Simulation summary

- monoclinic Sr₄AsCl₅ [C2/m]: r2SCAN+rVV10 enthalpy of formation -2.5 eV/atom
- M-fergusonite TaDyO₄: r²SCAN enthalpy of formation -3.6 eV/atom
- Sc7BBr12 [R-3]: r2SCAN+rVV10 enthalpy of formation -1.7 eV/atom
- monoclinic In₃Sc₆CdMg₂ [C2/m]: PBEsol enthalpy of formation -0.4 eV/atom
- Ga₀.₆₂₂In₀.₃₇₈Sb [F4̄3m], random solid solution: r2SCAN+rVV10 enthalpy of formation -0.2 eV/atom
- monoclinic Ca₂BaB₁₂O₂₁ [Pm]: r²SCAN enthalpy of formation -2.8 eV/atom
- monoclinic C₂H₆Zn [P2₁/c]: optB88-vdW enthalpy of formation -0.1 eV/atom
- tetragonal Cu₄TlSe₃ [P4/mmm]: r²SCAN enthalpy of formation -0.2 eV/atom
- monoclinic GaPtLi₄O₆ [C2]: r²SCAN enthalpy of formation -1.7 eV/atom
- orthorhombic Ir₂V₂Ge₉ [Imm2]: r²SCAN enthalpy of formation -0.2 eV/atom
- monoclinic Ni₆MnCo₂ [C2/m]: MACE-MPA-0 (machine-learned potential) enthalpy of formation 0.0 eV/atom
- orthorhombic CuNdO₃ [Pbcm]: r²SCAN enthalpy of formation -2.2 eV/atom
- orthorhombic GaMoB₄ [Immm]: r²SCAN enthalpy of formation 0.1 eV/atom
- orthorhombic SbSeI [Pnma]: r2SCAN-L enthalpy of formation -0.3 eV/atom [measured: formation enthalpy = -22.3 kcal/mol (vapour pressure measurement)]
- rock salt CaS: rVV10 enthalpy of formation -2.3 eV/atom [measured: formation enthalpy = -482 kJ/mol (cubic)]
- tetragonal PtGeSi [P4/nmm]: MS2 (remark: doubtful: it includes the strain energy of another functional's geometry) enthalpy of formation -0.3 eV/atom
- rhombohedral HfThN₂ [R3̄m]: PBEsol enthalpy of formation -1.8 eV/atom
- FeMoO4 [P-1]: r2SCAN+rVV10 enthalpy of formation -1.9 eV/atom [measured: FeMoO4 (phase not stated): formation enthalpy = -257 kcal/mol, or -1.86 eV/atom (298 K)]
- Mg2Ga2O5 [C2/m]: r²SCAN enthalpy of formation -2.5 eV/atom
- rhombohedral Y₃N₂H₃ [R3̄m]: SCAN enthalpy of formation -1.3 eV/atom
- monoclinic TiMn₂Tl₂Te₆ [C2/m]: r2SCAN+rVV10 enthalpy of formation -0.5 eV/atom
- orthorhombic Th₃YN₅ [Cmcm]: PBEsol enthalpy of formation -1.6 eV/atom
- CaAg2RhCl8 [P2/m]: r2SCAN+rVV10 enthalpy of formation -1.2 eV/atom
- hexagonal Rh₆NaSb₄ [P6̄m2]: r2SCAN+rVV10 enthalpy of formation -0.5 eV/atom
- orthorhombic ZnPt₃Ni₄ [Pmma]: r²SCAN enthalpy of formation -0.2 eV/atom
- cubic InPd₄Sr [F4̄3m]: r2SCAN-L enthalpy of formation -0.5 eV/atom
- β-GaS: HSE06+D3 enthalpy of formation -0.8 eV/atom [measured: formation enthalpy = -209.2 kJ/mol, or -1.0841 eV/atom (298 K)]
- CaLaRh2As2 [Imm2]: r²SCAN enthalpy of formation -1.1 eV/atom
- In₀.₁₁₇Ga₀.₈₈₃N [P6₃mc], random solid solution: r²SCAN enthalpy of formation -0.6 eV/atom
- vacancy-ordered double perovskite SnRb₂Br₆: r2SCAN+rVV10 enthalpy of formation -1.4 eV/atom
- trigonal Al₄SeS₃Cl₄ [P3m1]: r2SCAN+D3(BJ) enthalpy of formation -1.5 eV/atom
- orthorhombic CeTe₂ [Immm]: r2SCAN+rVV10 enthalpy of formation -1.5 eV/atom